Simulation summary

Ba₃HfF₁₀ [Cmcm], S incorporated on the F sublattice (S_F), Wyckoff site 8g, x = 0.16, y = 0.6, z = 0.25, growth conditions minimizing the defect's E_form; r2SCAN with HSE06 band edges (remark: further charges may be stable); formation energy with Fermi level in mid gap 2.17 eV